DFT results

Ba2HgTe2F2 (P-4m2) was studied in HSE06 hybrid DFT, where its formation energy from the elements equals -2.39 eV/atom.
Hf6CoRu5 (No. 71) was studied in r2SCAN meta-GGA, where its DOS at E_F equals 0.36 per eV per atom.
Sc4Ti2In3N3 (No. 15) was studied in r2SCAN meta-GGA, where its Ti-site V_zz equals 2.81 ×10²¹ V/m², its titanium electric field gradient (EFG) asymmetry parameter equals 0.36, its Ti quadrupolar coupling constant C_Q (absolute value) equals 16.8 MHz and its position of the highest-frequency peak in the titanium NQR spectrum equals 3.55 MHz.
Bi on Si's site next to Bi on Si's site in diamond cubic Si (Fd-3m) was studied in HSE06 hybrid DFT (remark: shallow levels aren't counted), where its highest charge state in which the defect is stable equals 2 e and its lowest stable charge state q_min equals 0 e.
Within r2SCANh, MnAuO2 (C2/m) is found to have a total magnetic moment per atom of 0.00 Bohr magnetons per atom.
Within r2SCAN+rVV10, non-crystalline AlHfON (34.7 at.% Al, 7.1 at.% Hf, 41.9 at.% O and 16.3 at.% N) (remark: a learned potential made the glass; this method failed its lab check; its conductivities tend to be low) is found to have a 100 K thermal conductivity by the Allen-Feldman (AF) method of 0.416 W/m·K, a 150 K thermal conductivity by the Allen-Feldman (AF) method of 0.673 W/m·K, a 200 K thermal conductivity by the Allen-Feldman (AF) method of 0.879 W/m·K, a 250 K thermal conductivity by the Allen-Feldman (AF) method of 1.03 W/m·K, a 400 K thermal conductivity by the Allen-Feldman (AF) method of 1.30 W/m·K and a 500 K thermal conductivity by the Allen-Feldman (AF) method of 1.38 W/m·K.
Ir2Ga (No. 36) was studied in r2SCAN meta-GGA, where its 5d-projected local density of states at the Fermi level per eV per iridium atom equals 1.06, its 4s-projected local density of states at the Fermi level per eV per gallium atom equals 0.035 and its 4p-projected local density of states at the Fermi level per eV per gallium atom equals 0.12.
sulvanite Cu3NbS4 was studied in HSE06 hybrid DFT, where its theoretical min. direct gap equals 3.11 eV and its theoretical E_g^SOC equals 2.60 eV.
P-type carriers in rock-salt InN (No. 225) was studied in HSE06+SOC, where its thermopower at 300 K for a doping level of 1e+18 cm⁻³ equals 771 μV/K, its thermopower at 300 K for a doping level of 1e+19 cm⁻³ equals 573 μV/K, its thermopower at 300 K for a doping level of 1e+20 cm⁻³ equals 374 μV/K and its thermopower at 300 K for a doping level of 1e+21 cm⁻³ equals 176 μV/K.
Mg2NiO4 (No. 74) was studied in r2SCAN+U, where its hole effective mass along the b axis equals 1.1 m0 and its m_h* (∥ c) equals 3.5 m0.
Within HSE06 hybrid DFT, Cl at the O position (ClO) in Ag5(PO4)Se (No. 129) (remark: further charges may be stable) is found to have a (+/0) level relative to the valence band maximum of 1.33 eV and a (+/0) level's depth below the conduction band minimum of 0.02 eV.
Within r2SCAN meta-GGA, ordered AgIn0.5Ga1.5 (No. 166) is found to have an Ag 4d electron count per atom (filled states) of 9.8, a centroid of the occupied Ag 4d PDOS (E_F = 0) of -5.35 eV, an In 5s electron count per atom (filled states) of 1.2, a centroid of the occupied In 5s PDOS (E_F = 0) of -5.25 eV, an In 5p electron count per atom (filled states) of 1.9 and a centroid of the occupied In 5p PDOS (E_F = 0) of -4.27 eV.
ordered Ga0.5Al0.5P0.25Sb0.75 (No. 5) was studied in DFT (PBEsol), where its compression modulus equals 60 GPa.
Within r2SCAN meta-GGA, BaSrSi (Pnma) is found to have a vibrational free energy at 50 K of 20 meV atom⁻¹, a vibrational free energy at 100 K of 12 meV atom⁻¹, a vibrational free energy at 200 K of -17 meV atom⁻¹, a vibrational free energy at 298 K of -57 meV atom⁻¹, a vibrational free energy at 600 K of -225 meV atom⁻¹ and a vibrational free energy at 1000 K of -508 meV atom⁻¹.
Eu3In2P4 (No. 58) was studied in r2SCAN+D4, where its formation energy from the elements equals -1.05 eV/atom.
SrCdGeS4 (No. 40) was studied in r2SCAN+rVV10, where its band gap pressure coefficient equals -33.7 meV/GPa, its theoretical dE_g/d ln V equals 1.36 eV, its theoretical direct-gap volume deformation potential a_V equals 1.36 eV and its B equals 40.4 GPa.